We ran PBEsol on Zr₂FeZn₃ in R3̄m, no. 166 and found that its cell volume (hexagonal axes, Z = 3) is 277.7 Å³ and its volume per atom is 15.43 Å³. When FrK₂As in P3̄m1, no. 164 is calculated with r2SCAN, the cell volume is 338.2 Å³, the number of formula units Z is 2 and the volume per atom is 42.27 Å³.